First-principles data

[r2SCAN] Al4PtIrSr2 in No. 38: unscreened plasma energy of free electrons = 4.04 eV, least unscreened plasma energy over polarisations = 2.70 eV, lowest plasmon = 13.78 eV, plasmonic quality −ε1/ε2 at 633 nm = 0.68, sunlight absorbed by an opaque piece = 43 %, daylight through a 10 nm film = 46 %
[r2SCAN] Ca5Pd2In in I4/mcm: unscreened plasma energy of free electrons = 2.15 eV, least unscreened plasma energy over polarisations = 2.05 eV, lowest plasmon = 9.80 eV, plasmonic quality −ε1/ε2 at 633 nm = 0.75, sunlight absorbed by an opaque piece = 38 %, daylight through a 10 nm film = 39 %